Calculated properties

1. MgTiCl6 in R3: r2SCAN+rVV10 volume 24 A^3/atom
2. Al3SbSe4 in P21/m: DD-r2SCANH with spin-orbit coupling calculated bandgap 1.9 eV
3. Ni4GeSi3 in R3: DFT (LDA) volume 11 A^3/atom
4. RbSbP2Se6 in P21: DFT-r2SCAN volume 30 A^3/atom
5. Sr2Ca3N10 in I4/mmm: DFT-r2SCAN magnetic moment 0.0 μB/atom
6. Co3NiPtCu in C2, transition: Curie: PBE force theorem Curie-Weiss temperature ΘCW from force-theorem exchange parameters 1236 K, force-theorem magnon bandwidth 452 meV, force-theorem spin wave stiffness coefficient 683 meV Å²
7. CsZn2As2 in I4/mmm: DFT-PBEsol ΔHf -0.3 eV/atom
8. PuOF2 in Cmc21: r2SCAN+rVV10 volume 12 A^3/atom
9. GdZn2 in P6/mmm: DFT-PBE volume 21 A^3/atom
10. AgScS2 in P3m1, spin-paired calculation: r2SCAN+rVV10 ρ 4.37 g/cm3, crystal binding energy relative to isolated atoms 4.81 eV/atom
11. MgZnO2 in R-3m, (0001) biaxial strain, ε = +4.5%: DFT-PBEsol transverse elastic wave velocity in the polycrystal 3.523 km s⁻¹, Debye temperature from elastic wave velocities 541.3 K
12. Hf2S in P63/mmc: HSE06+D3 calculated bandgap 0.0 eV